Calculated properties

crystal; symmetry; theory; magnetic moment per formula unit [μB]
monoclinic BaSr3Ti4O12; Cm; r2SCAN meta-GGA; 0.00